Computed values

According to LDA, a 2D form of B2NAs has an electron affinity χ of 4.25 eV.

According to HSE06, a (001)-oriented BiSb3S6 surface in P21/m (S termination above S and Sb, from the bulk band edges) has a surface electron affinity χ of 4.95 eV.

According to HSE06, the (100) face of ZnNi(CN)4 (zinc nickel cyanide) in P42/mcm (half a plane of Zn termination above 2 N, from the bulk band edges) has a surface electron affinity χ of 3.14 eV.

At the r2SCAN+U level, the (111) face of La2NiMnO6 (lanthanum nickel manganese oxide) in P21/c (2 O termination above 2 O and O, from the bulk band edges) shows a surface electron affinity χ of 4.26 eV.

At the HSE06 level, a (010)-oriented C8H12MnN10O2 surface in Cc (H termination above H, H, H, 2 C, NH, N (out of ON2), C, C, H, N, ON (out of ON2), N, Mn and H, from the bulk band edges) shows a surface electron affinity χ of 0.97 eV.

At the LDA level, the (100) surface of AlB2P2As in C2 (15.4 Å film) shows a surface electron affinity χ of 4.63 eV.

According to r2SCAN, the (21-30) surface of hexagonal YGaO3 in P63cm (ending in Ga0.5O (out of YGaO3) over half a plane of O, YGa0.5O (out of YGaO), half a plane of O and YGaO3, from the bulk band edges) has a surface electron affinity χ of 2.55 eV.

At the HSE06 level, the (310) surface of Zn2MnPd2O8 in C2/m (ending in O over O, from the bulk band edges) shows a surface electron affinity χ of 6.02 eV.

At the r2SCAN+rVV10 level, the (100) surface of C14H9CuNO5 in P21 (ending in H (out of C3H3) over H (out of CH), 2 C (out of C3H2), H, CH2 (out of C3H2), N, C, C (out of CH), C3H2 (out of C3H3) and C, from the bulk band edges) shows a surface electron affinity χ of 2.45 eV.

According to r2SCAN, a (010)-oriented In2Ga3P2Sb3 surface in Cm (6.4 Å film) has a surface electron affinity χ of 4.60 eV.

At the HISS level, a (100)-oriented LiBaBi surface in P4/nmm (12.4 Å film) shows a surface electron affinity χ of 1.86 eV.

At the r2SCAN level, the (101) face of PuOF (plutonium(III) oxyfluoride) in P4/nmm (OF termination above Pu, from the bulk band edges) shows a surface electron affinity χ of 2.38 eV.

According to r2SCAN, a (10-11)-oriented rhombohedral diindium trioxide surface (O termination above In, from the bulk band edges) has a surface electron affinity χ of 5.44 eV. In the lab, In2O3 (Ia-3) shows a surface electron affinity of 4.5 eV.

According to rMS-RPBEl, a sheet of CaMgSbI in R-3m (2 layers) has a surface electron affinity χ of 3.46 eV.

At the r2SCAN+rVV10 level, the (001) surface of Ag2Ti2P2S11 in Pnma (ending in 2 S over 2 Ag, from the bulk band edges) shows a surface electron affinity χ of 5.00 eV.

According to r2SCAN, a (1-10)-oriented Zn3(HPO4)(SeO3)2·H2O surface in P-1 (O termination above half a plane of O, half a plane of Se, H, half a plane of O, ZnSe, O and O, from the bulk band edges) has a surface electron affinity χ of 2.94 eV.

At the r2SCAN level, the (100) surface of AgHg2BS4 in Pmn21 (ending in S over Hg, from the bulk band edges) shows a surface electron affinity χ of 4.94 eV.

According to TASK, a (100)-oriented PbSnS2 surface in Pmmn (4.1 Å film) has a surface electron affinity χ of 2.40 eV.

According to HSE06, the (100) face of CaWO4 (calcium wolframate) in I41/amd (O termination above CaWO2, from the bulk band edges) has a surface electron affinity χ of 2.93 eV.

According to r2SCAN, the (100) face of VSbO4 (vanadium antimonate) in I41md (O termination above VSbO2, from the bulk band edges) has a surface electron affinity χ of 5.23 eV.

At the r2SCAN+rVV10 level, the (10-2) surface of C4H4N4O2Zn in P21/c (ending in H over O, from the bulk band edges) shows a surface electron affinity χ of 2.15 eV.

According to r2SCAN, the (001) surface of FeSeS in P213 (8.3 Å film) has a surface electron affinity χ of 4.29 eV.

According to HSE06, the (02-21) surface of Ca3NiMnO6 in R-3c (ending in O (out of CaNiO2) over O and Ca, from the bulk band edges) has a surface electron affinity χ of 2.05 eV.

At the LDA level, a (100)-oriented CsNaPo surface in P4/nmm (8.0 Å film) shows a surface electron affinity χ of 2.42 eV.

According to r2SCAN, the (0001) surface of RbScCr2O8 in P-3m1 (ending in half a plane of Rb over O, from the bulk band edges) has a surface electron affinity χ of 3.69 eV.

At the HSE06 level, a (100)-oriented Cd4HgS4Se surface in Imm2 (8.3 Å film) shows a surface electron affinity χ of 4.17 eV.

According to r2SCAN, a (11-1)-oriented CuAlTeS surface in Cc (S termination above Al, from the bulk band edges) has a surface electron affinity χ of 3.31 eV.

At the r2SCAN level, the (001) face of SrAl2O4 (strontium monoaluminate) in P21 (O termination above Al, from the bulk band edges) shows a surface electron affinity χ of 2.85 eV.

According to r2SCAN+rVV10, a (0001)-oriented BaSrAg2P2 surface in P-3m1 (half a plane of Sr termination above AgP, from the bulk band edges) (remark: The ionisation energy lies outside the usual range, so it may be wrong) has a surface electron affinity χ of 1.10 eV.

At the HSE06 level, the (110) surface of Zn2PN3 in Cmc21 (ending in half a plane of Zn over N, from the bulk band edges) shows a surface electron affinity χ of 2.25 eV.

According to HSE06, a (010)-oriented Ag2MgF8 surface in P21/c (F termination above half a plane of F, AgF, half a plane of F and Mg, from the bulk band edges) has a surface electron affinity χ of 7.49 eV.

At the r2SCAN level, the (001) surface of AgVOF4 in P21/c (ending in F over O, from the bulk band edges) shows a surface electron affinity χ of 5.62 eV.